La2AgZn4In3 [P-4m2]
functional: r2SCAN
width of hyperbolic range: 0.00 eV
mean interband ε2 from 800 to 2500 nm: 31

La4Mg [I4/mmm]
functional: r2SCAN
width of hyperbolic range: 0.00 eV
mean interband ε2 from 800 to 2500 nm: 45

SrAu4In5 [C2/m]
functional: r2SCAN
width of hyperbolic range: 0.00 eV
mean interband ε2 from 800 to 2500 nm: 47

Zr5Pd4Zn [P4/mmm]
functional: r2SCAN
width of hyperbolic range: 0.00 eV
mean interband ε2 from 800 to 2500 nm: 39

Cu15AuZn4 [P4/mmm]
functional: r2SCAN
width of hyperbolic range: 0.00 eV
mean interband ε2 from 800 to 2500 nm: 14

MgZn2-type ZrRu2
functional: r2SCAN
width of hyperbolic range: 0.00 eV
mean interband ε2 from 800 to 2500 nm: 71

Mg3Hf2Zr2 [Cmmm]
functional: r2SCAN
width of hyperbolic range: 0.00 eV
mean interband ε2 from 800 to 2500 nm: 46

TiTa14Nb [Cmmm]
functional: r2SCAN
width of hyperbolic range: 0.00 eV
mean interband ε2 from 800 to 2500 nm: 16

RhPd [R-3m]
functional: r2SCAN
width of hyperbolic range: 0.00 eV
mean interband ε2 from 800 to 2500 nm: 86

Ca2Cu3 [Immm]
functional: r2SCAN
width of hyperbolic range: 0.00 eV
mean interband ε2 from 800 to 2500 nm: 32

MgPd4Pt2 [C2/m]
functional: r2SCAN
width of hyperbolic range: 0.00 eV
mean interband ε2 from 800 to 2500 nm: 74

ZrIrAl [Amm2]
functional: r2SCAN
width of hyperbolic range: 0.00 eV
mean interband ε2 from 800 to 2500 nm: 49

MgPtCu2 [I-4m2]
functional: r2SCAN
width of hyperbolic range: 0.00 eV
mean interband ε2 from 800 to 2500 nm: 25

CaLaPd5As2 [P4/mmm]
functional: r2SCAN
width of hyperbolic range: 0.00 eV
mean interband ε2 from 800 to 2500 nm: 35

AuAsSe [Cm]
functional: r²SCAN+rVV10
width of hyperbolic range: 0.01 eV
mean interband ε2 from 800 to 2500 nm: 18

Zr2Cu5Zn12 [R-3m]
functional: r2SCAN
width of hyperbolic range: 0.00 eV
mean interband ε2 from 800 to 2500 nm: 53

SrAg4In4 [I4/m]
functional: r2SCAN
width of hyperbolic range: 0.00 eV
mean interband ε2 from 800 to 2500 nm: 46

Cu6AuSi2 [C2/m]
functional: r2SCAN
width of hyperbolic range: 0.00 eV
mean interband ε2 from 800 to 2500 nm: 33

LaPd8Au4 [I4/mmm]
functional: r2SCAN
width of hyperbolic range: 0.00 eV
mean interband ε2 from 800 to 2500 nm: 37

SrMg6Ge2 [P4/mmm]
functional: r2SCAN
width of hyperbolic range: 0.00 eV
mean interband ε2 from 800 to 2500 nm: 29

Pt6Zn5Si [Immm]
functional: r2SCAN
width of hyperbolic range: 0.00 eV
mean interband ε2 from 800 to 2500 nm: 26

Ca2Zn3Ga5 [P-4m2]
functional: r2SCAN
width of hyperbolic range: 0.00 eV
mean interband ε2 from 800 to 2500 nm: 24

Mg3Ag13 [P4mm]
functional: r2SCAN
width of hyperbolic range: 0.00 eV
mean interband ε2 from 800 to 2500 nm: 30

Mn2FeF8 [I-42m]
functional: r²SCAN+U
width of hyperbolic range: 0.47 eV
mean interband ε2 from 800 to 2500 nm: 1.5

Y2Pt4AuGe3 [P-4m2]
functional: r2SCAN
width of hyperbolic range: 0.00 eV
mean interband ε2 from 800 to 2500 nm: 35

CoGa4 [R-3m]
functional: r2SCAN
width of hyperbolic range: 0.00 eV
mean interband ε2 from 800 to 2500 nm: 27

Mg2RhIn3 [Pmma]
functional: r2SCAN
width of hyperbolic range: 0.00 eV
mean interband ε2 from 800 to 2500 nm: 34

CaSc2Cu3 [P4/mmm]
functional: r2SCAN
width of hyperbolic range: 0.00 eV
mean interband ε2 from 800 to 2500 nm: 25

Ni9SnSb2 [P4/mmm]
functional: r2SCAN
width of hyperbolic range: 0.00 eV
mean interband ε2 from 800 to 2500 nm: 43

V4O9 [Pnma]
functional: r²SCAN+U
width of hyperbolic range: 0.52 eV
mean interband ε2 from 800 to 2500 nm: 2.2

MgAg2Zn2 [P4/mbm]
functional: r2SCAN
width of hyperbolic range: 0.00 eV
mean interband ε2 from 800 to 2500 nm: 51

SrPd3Ag2 [P6/mmm]
functional: r2SCAN
width of hyperbolic range: 0.00 eV
mean interband ε2 from 800 to 2500 nm: 22